Simulation summary

r2SCAN+rVV10 predicts that YHfSb in P4/nmm has an energy above hull of 65 meV/atom, a cohesive energy of 5.48 eV/atom, a states at Fermi level of 0.78 per eV per atom, an unenhanced Sommerfeld coefficient of 5.52 mJ/(mol K²), a density of 8.71 g/cm³ and a formation energy with spin-orbit coupling of -0.870 eV/atom.